Calculated properties

| crystal | space group | method | result |
|---|---|---|---|
| SiB2P2 | I-4 | DFT-r2SCAN | unit cell volume 261.0 Å³; number of formula units Z 4 |
| KB2H7 | Pmn2_1 | DFT-PBE | unit cell volume 232.4 Å³; number of atoms in the cell 20 |
| BiSbS | Cm | r²SCAN+rVV10 | unit cell volume (144 atoms) 4087 Å³ |
| TaNb2N3 | P-62m | MACE-MPA-0 (machine-learned potential) | unit cell volume (6 atoms) 65.55 Å³; volume per atom 10.92 Å³ |
| Ag16Cu8NiO4(PO4)7 | P1 | DFT-r2SCAN | unit cell volume 817.3 Å³; number of formula units Z 1 |
| L12 Pt3Ag | - | PET-MAD-S 1.6 (machine-learned potential) | unit cell volume 62.69 Å³; number of formula units Z 1 |
| NiAl2 | Fm-3m | MACE-MPA-0 (machine-learned potential) | unit cell volume (Z = 4) 182.4 Å³ |
| Zr3Mn2Au | P4/mmm | DFT-PBEsol | unit cell volume 101.0 Å³; number of formula units Z 1; volume per atom 16.84 Å³ |
| LiTlO2 | I-42d | DFT-r2SCAN | unit cell volume (Z = 4) 218.7 Å³ |
| ordered Au2In0.5Ga0.5Sn | Imma | DFT-r2SCAN | unit cell volume 705.0 Å³; number of atoms in the cell 32 |
| Al3NP2 | P3m1 | DFT-PBEsol | unit cell volume 101.0 Å³; number of atoms in the cell 6 |
| ZrSnSe4 | Imm2 | r²SCAN+rVV10 | unit cell volume (Z = 2) 318.0 Å³ |
| tetragonal BaNi2As2 | - | r²SCAN+rVV10 | unit cell volume 197.6 Å³; number of formula units Z 2 |
| Cu3In2GaSe6 | C2 | DFT-HSE06 | unit cell volume (Z = 4) 1149 Å³ |
| La4AuSbO4 | Cmmm | DFT-PBE | unit cell volume (Z = 2) 447.0 Å³ |
| Mn2CrO6 | P4_2/mnm | r²SCAN+U | unit cell volume (18 atoms) 167.4 Å³ |